DFT results

| Crystal | Symmetry | Case | Method | Result |
|---|---|---|---|---|
| orthorhombic RuIr5 intermetallic | Cmmm | - | r²SCAN | lattice parameter a 3.832 Å; unit cell dimension b 11.50 Å; lattice parameter c 3.833 Å; mass density 20.88 g/cm³; mean nearest-neighbor separation 2.696 Å |
| monoclinic zirconium nitride (Zr6N) | C2/m | C-on-N substitution, 1 out of 4 | r²SCAN | lattice parameter a 5.693 Å; unit cell dimension b 9.864 Å; lattice parameter c 5.199 Å; average distance from the dopant site to its 6 nearest neighbors 2.279 Å; ΔV_atom/V_atom 0.696 % |
| tetragonal BaAu2InSn intermetallic | P4/nmm | - | r²SCAN | lattice parameter a 4.980 Å; lattice parameter c 10.72 Å; mass density 9.554 g/cm³; mean nearest-neighbor separation 2.955 Å; shortest interatomic distance d_min 2.759 Å |
| cubic AgCuSn intermetallic | F-43m | In-on-Ag substitution, 1 out of 8 | r²SCAN | lattice parameter a 6.149 Å; average distance from the dopant site to its 4 nearest neighbors 2.655 Å; ΔV_atom/V_atom 1.171 % |